CsTcP$_2$O$_8$ (space group R$\bar{3}$, No. 148) by r²SCAN -> Tc magnetic moment 1.19 μB
GaMn$_6$CrN$_2$ (space group P4/mmm, No. 123) by r²SCAN with spin–orbit coupling -> MAE per unit volume -0.36 MJ/m³, magnetocrystalline anisotropy (MCA) -0.040 meV per magnetic atom, μ₀M_spin 0.95 T
Fm$\bar{3}$m LiF(100)/Fm$\bar{3}$m KBr(100) interface by r²SCAN+rVV10 with HSE06 band edges -> valence band offset E$_v$(film) − E$_v$(substrate) -2.75 eV, conduction band offset E$_c$(film) − E$_c$(substrate) 3.58 eV
DyPdSb (space group P63mc) by r²SCAN -> number of electrons in occupied 5d states per Dy atom 2.1, DOS-weighted average of E − E$_F$ over occupied Dy 5d states -3.28 eV, number of electrons in occupied 4d states per Pd atom 9.3, DOS-weighted average of E − E$_F$ over occupied Pd 4d states -3.88 eV, number of electrons in occupied 5s states per Sb atom 1.5, DOS-weighted average of E − E$_F$ over occupied Sb 5s states -10.60 eV
Ga$_3$InMg$_4$Sb$_4$Se$_4$ (space group Pm, No. 6) by r²SCAN+rVV10 -> bulk modulus B$_0$ 51 GPa
AcBN2 (space group R-3c) by r²SCAN+rVV10 -> cell volume per atom 14.1 A^3/atom
SnRhY$_4$Ge$_4$ (space group C2/m, No. 12) by r²SCAN -> EFG tensor eigenvalue V$_{zz}$ for Rh 3.76 ×10²¹ V/m², EFG asymmetry parameter η at the Rh site 0.47
AgNaCl$_6$ (space group P$\bar{1}$, No. 2), neutral interstitial sodium, 32-atom cell, from the pure elements by PET-OMat-S+D3(BJ) (machine-learned potential) -> formation enthalpy -3.61 eV
Sr2NdSbO6 (space group P21/c), (001) surface, ending in O over 2 Sr, from the bulk band edges by r²SCAN (remark: 4f levels left out) -> surface electron affinity χ 0.04 eV
Ti2TlC (space group P63/mmc) by r²SCAN -> reflectivity (450 nm) 45 %, reflectivity (550 nm) 53 %, reflectivity (633 nm) 54 %, reflectivity (650 nm) 54 %
NaZr2(AsO4)3 (space group R-3c), at 300 K by r²SCAN -> lattice thermal conductivity along the a axis 1.7 W/m·K, phonon thermal conductivity along b 1.7 W/m·K
Ga$_7$Pt$_3$ (space group Im$\bar{3}$m, No. 229), free holes by r²SCAN with spin–orbit coupling (remark: The undoped crystal's own electrons and holes change the coefficient by 10 μV/K or more up to 10²¹ per cm³ at 300 K, up to 10²¹ at 600 K and up to 10²¹ at 900 K, and the second set's often at heavier doping and lower temperature too. Those values, of which some even have their sign reversed, hang on the overlap, and on giving electrons and holes the same relaxation time. HSE06 gives these bands no gap) -> 300 K Seebeck coefficient when doped to 1e+18 carriers per cubic centimeter -1 μV K⁻¹, 300 K Seebeck coefficient when doped to 1e+19 carriers per cubic centimeter -1 μV K⁻¹, 300 K Seebeck coefficient when doped to 1e+20 carriers per cubic centimeter -1 μV K⁻¹, 300 K Seebeck coefficient when doped to 1e+21 carriers per cubic centimeter -2 μV K⁻¹
CuEuTeO$_6$ (space group P$\bar{3}$1c, No. 163), at 300 K by r²SCAN -> phononic part of the thermal conductivity 9.3 W/m·K, lattice thermal conductivity without isotope scattering 9.3 W/m·K, lattice thermal conductivity at a crystallite size of 100 nm 6.0 W/m·K, phononic thermal diffusivity 3.7 mm²/s, constant-volume heat capacity 2.49 MJ/(m³ K), C$_v$-weighted anharmonic phonon linewidth as % of frequency 0.96
Nb$_4$TaSr$_2$O$_9$ (space group P4/mmm, No. 123) by r²SCAN -> average QTAIM charge of Sr 1.66 e, average QTAIM charge of Ta 2.84 e, average QTAIM charge of Nb 1.50 e, average QTAIM charge of O -1.35 e
C2H10N2S4W (space group P212121) by r²SCAN+rVV10 -> first-neighbor distance r(N–H) 1.03 Å, first-neighbor distance r(H–C) 1.09 Å, first-neighbor distance r(W–S) 2.19 Å
CuZn2F5 (space group Cmcm) by r²SCAN0 -> total magnetic moment per atom 0.00 μ_B/atom